First-principles data

We ran MS0 on Cd substituting for Mg in MgHfZn2 [Fm-3m] (1 in 8) (remark: doubtful: it includes the strain energy of another functional's geometry) and found that its substitutional energy is 0.43 eV.

We ran r2SCAN+U+rVV10 on C2H7FeO8P [P21/c, No. 14] and found that its magnetic moment is 0.00 μB per atom.

When Ti2Mo2GeSi [P4mm, No. 99] is calculated with rev-vdW-DF2 (remark: doubtful: it includes the strain energy of another functional's geometry), the E_f is -0.41 eV per atom.

We ran r2SCAN+U+rVV10 on cubic Cs2NaFeCl6 and found that its magnitude of the Cl quadrupole coupling constant is 21.9 MHz and its highest-frequency Cl NQR line is 10.9 MHz.

We ran DFT-r2SCAN on Ti3Nb3Sb2 [Pmm2, No. 25] and found that its 11 component of the elastic stiffness tensor in Voigt notation is 235 GPa, its 12 component of the elastic stiffness tensor in Voigt notation is 94.3 GPa, its 13 component of the elastic stiffness tensor in Voigt notation is 106 GPa, its 22 component of the elastic stiffness tensor in Voigt notation is 226 GPa, its 23 component of the elastic stiffness tensor in Voigt notation is 113 GPa and its 33 component of the elastic stiffness tensor in Voigt notation is 234 GPa.

When Ge4SeTe3 [Pmc21, No. 26] is calculated with LDA+SOC, the calculated direct gap E_g,dir is 0.441 eV.

We ran DFT-r2SCAN on AgBi3S6 [P-1, No. 2] and found that its lowest optical phonon frequency at Γ (imaginary shown as negative) is 30.78 1/cm.

When Sc4AsSe2S [P2/m] is calculated with DFT-r2SCAN (remark: metallic, and in good metals electrons carry most of the heat), the B/G ratio is 1.63, the longitudinal speed of sound is 5.95 km/s, the sound velocity v_T (shear mode) is 3.46 km/s, the Debye velocity is 3.84 km/s, the Debye temperature is 423 K and the lower limit of lattice thermal conductivity is 0.98 W/(m·K).

When SrAg2SnSe2S2 [C2, No. 5] is calculated with r2SCAN+rVV10, the 44 component of the elastic stiffness tensor in Voigt notation is 16.4 GPa, the 55 component of the elastic stiffness tensor in Voigt notation is 19.9 GPa, the 66 component of the elastic stiffness tensor in Voigt notation is 14.6 GPa, the 15 component of the elastic stiffness tensor in Voigt notation is -10.9 GPa, the 25 component of the elastic stiffness tensor in Voigt notation is -4.3 GPa and the 35 component of the elastic stiffness tensor in Voigt notation is -11.8 GPa.

When TcICl3 [Cc, No. 9] is calculated with r2SCAN+rVV10, the average electron effective mass is 8.60 mₑ.

We ran DFT-r2SCAN on Cr_V (next to 3 S and 3 Se) in V2Pt2S3Se5 [P1, No. 1] (site fraction 1/4) and found that its total spin magnetic moment of the cell is 5 Bohr magnetons and its largest local spin magnetic moment μ_spin is 2.793 Bohr magnetons.

We ran r2SCAN+rVV10 on AsOCl [P21/c, No. 14] and found that its electron effective mass along c is 0.17 mₑ, its electron effective mass m* parallel to the reciprocal axis a* is 2.1 mₑ and its electron effective mass along b is 2.7 mₑ.

We ran DFT-r2SCAN on Ba3SrTi4O12 [I4mm] and found that its position of the hole polaron level relative to the valence band edge is 0.86 eV and its self-trapping energy E_ST of a hole is 0.24 eV.

We ran DFT-r2SCAN on ZrCoNi4 [F-43m, No. 216] (pressurized to 2.5 GPa) (remark: without LO-TO splitting) and found that its top zone-centre optical mode is 403 1/cm.

We ran DFT-r2SCAN on HfRh4Zn2Al [P4/mmm] and found that its ρ_a(300 K) is 8.1 μΩ-cm and its c-axis resistivity at 300 K is 6.9 μΩ-cm.

We ran PBEsol+DMFT on Mg2Ni3Si [R-3m, No. 166] (-1% [0001] uniaxial strain) and found that its calculated band gap is 0.00 eV.